First-principles data

Ge1 Pt1 S2 Se2 [Imm2] was studied in GW (G₀W₀@r²SCAN), where its theoretical minimum direct energy gap equals 1.196 eV.
Al5 As1 Bi2 P2 [I-4m2] (cell parameters taken from Al5P2AsSb2) was studied in evGW0@r²SCAN, where its theoretical minimum direct energy gap equals 1.048 eV.
Within HSE06, MgH2CdO2Cl2 [P3m1] is found to have a theoretical minimum direct energy gap of 4.549 eV and a hole eff. mass (directional harmonic avg.) of 1.154 m₀.
As1 Cl1 Te1 [P3m1] was studied in rVV10, where its theoretical minimum direct energy gap equals 0.812 eV.
Within LDA, Ba1 Cd1 Ge1 S4 [P2_1/m] is found to have a theoretical minimum direct energy gap of 1.721 eV. In the lab, Ba1 Cd1 Ge1 S4 (orthorhombic, Fdd2) shows a band gap of 2.58 eV.
Within HSE06@PBE, rosiaite (PbSb2O6) (+0.75% strain applied along the [1-100] axis) is found to have a theoretical minimum direct energy gap of 3.450 eV.
the strontium scandium oxide Sr3Sc2O6 [I4/mmm] was studied in HSE06, where its theoretical minimum direct energy gap equals 4.046 eV.
delta-VPO5 was studied in evGW0@r²SCAN, where its theoretical minimum direct energy gap equals 4.455 eV.